## monoclinic Ag₂Ba₂CuF₁₄Zn (space group C2/c, no. 15)
r²SCAN+U results
net spin moment: 0.0 μB/atom

## orthorhombic manganese aluminum germanide (MnAlGe) (space group Fdd2, no. 43), double counting: fixed, bands: pbesol, kelvin: 600
PBEsol+DMFT at 600 K with a fixed double counting results
magnetic-ion contribution to the states at the poorer edge of the DMFT gap (0 if there is no gap or a wide band sets it): 0.00 %

## MnNi4Al (space group C2/m)
DFT-r2SCAN results
C11: 281 GPa
C12: 173 GPa
C13: 90.2 GPa
C22: 226 GPa
C23: 159 GPa
C33: 281 GPa

## film of SrS (100) on BaHfN₂ (001)
r²SCAN+rVV10 results
interfacial work of separation: 1.08 J/m2
closest atomic contact across the interface: 2.94 Å
dipole-induced potential shift at the interface: 1.70 eV

## Cs4Ca4AsPSb2 (space group I4mm)
DFT-PBEsol results
calculated energy gap: 1.7 eV

## monoclinic Cl₄ITl₅ (space group C2/m, no. 12)
r²SCAN+rVV10 results
atomic volume: 33 Å³/atom

## tetragonal Li₆MoN₄ (space group P4₂/nmc, no. 137)
DFT-r2SCAN results
formation energy per atom: -0.9 eV/atom

## monoclinic LiSe₃V (space group Cm, no. 8)
DFT-r2SCAN results
first-shell ⟨d⟩ at the Se site: 2.365 Å

## PrOBr (001) with a Ta₂GaC (0001) overlayer
r²SCAN+rVV10 with HSE06 band edges results
remark: this method failed a lab check: a barrier's change between two metals on one substrate; 4f levels left out
n-SBH: 1.44 eV
p-SBH: 3.93 eV

## monoclinic Cs₂NpPaSe₄ (space group P2/m, no. 10)
r²SCAN+rVV10 results
atomic volume: 33 Å³/atom

## orthorhombic Li₂O₁₁P₂V₂ (space group P2₁2₁2, no. 18)
DFT-r2SCAN results
vanadium 3d occupation number per atom: 2.9
band center ε_3d − E_VBM of occupied V states: -3.73 eV
phosphorus 3p occupation number per atom: 1.0
band center ε_3p − E_VBM of occupied P states: -4.78 eV
oxygen 2p occupation number per atom: 4.9
band center ε_2p − E_VBM of occupied O states: -2.61 eV

## orthorhombic Ge₂Hf₂NbTa (space group Immm, no. 71)
r²SCAN+SOC results
remark: doubtful: it includes the strain energy of another functional's geometry
formation energy per atom: -0.7 eV/atom

## tetragonal AgMnPd₆ (space group P4/mmm, no. 123)
DFT-r2SCAN results
mean Bader basin volume V_Bader of Mn: 10.7 Å³
mean Bader basin volume V_Bader of Pd: 15.9 Å³
mean Bader basin volume V_Bader of Ag: 14.9 Å³

## rhombohedral Ga₂SSe (space group R3m, no. 160)
rev-vdW-DF2 results
formation energy per atom: -0.6 eV/atom

## tetragonal Mg₂RuSc₂ (space group I4/mmm, no. 139)
DFT-r2SCAN results
(ρλ)_max (worst transport axis): 19.0 ×10⁻¹⁶ Ω m²

## monoclinic dilithium peroxide (Li₂O₂) (space group C2/m, no. 12), substitutional N on the O site, in equilibrium with the competing phases the host would decompose into
r²SCAN with HSE06 band edges results
formation energy E_f of the defect with charge +1 for a Fermi level at the top of the valence band: 2.34 eV
formation energy E_f of the defect with charge 0 for a Fermi level at the top of the valence band: 3.63 eV
formation energy E_f of the defect with charge -1 for a Fermi level at the top of the valence band: 7.28 eV

## tetragonal gallium sesquiselenide (Ga₂Se₃) (space group I4₁md, no. 109), temperature: 600 K
r²SCAN+rVV10 results
Λ_median of heat-carrying phonons: 40 nm
median group velocity vg of the heat carriers: 1.8 km s⁻¹
median phonon lifetime (heat-carrying modes): 19 ps

## InN (space group F-43m), +4.5% shear strain between [110] and [001]
rVV10 results
calculated energy gap: 0.0 eV
experiment: unstrained InN (zincblende, F-43m): band gap 0.61 eV (direct)

## hexagonal H₃O₉P₃Sc₂ (space group P6₃/m, no. 176), temperature: 300 K
DFT-r2SCAN results
3rd-order/2nd-order force ratio in percent for thermal displacements with classical statistics: 15

## Sc2NiAlO6 (space group R3)
SevenNet-l3i5 (machine-learned potential) results
shear modulus (VRH average): 51.90 GPa
modulus of elasticity (Hill average): 139.0 GPa
elastic modulus C11: 247.7 GPa
elastic modulus C12: 143.3 GPa
elastic modulus C13: 90.23 GPa
elastic modulus C33: 187.2 GPa

## CaMnF5 (space group C2/c)
r²SCAN+U results
formation energy per atom: -3.4 eV/atom

## InAsS3 (space group Cmc21), self-trapped hole
r²SCAN+rVV10 results
remark: no self-trapped carrier was found
polaron binding energy: 0.00 eV

## CeCoGe3 (space group I4mm)
DFT-r2SCAN results
mean Bader basin volume V_Bader of Ce: 20.2 Å³
mean Bader basin volume V_Bader of Co: 14.1 Å³
mean Bader basin volume V_Bader of Ge: 18.7 Å³

## tetragonal FeIrP₂Sr (space group I-4m2, no. 119)
DFT-r2SCAN results
net spin moment: 0.0 μB/atom